Calculations on monoclinic Mn-Pt compound MnPt4 (No. 12) with r2SCAN meta-GGA yield a μ_0M_s of 0.38 T, a modulus of the electron spin polarization P(EF) of 9 % and an E(lowest non-FM order) − E(FM) of -34 meV per magnetic atom.
With r2SCAN+rVV10, we obtain for α-Pt2Si (100) on cubic TiN (100) a work of interfacial separation of 1.70 J m-2, a shortest nearest-neighbour distance across the interface of 1.92 angstrom and a contact potential difference V_CPD of 2.54 eV.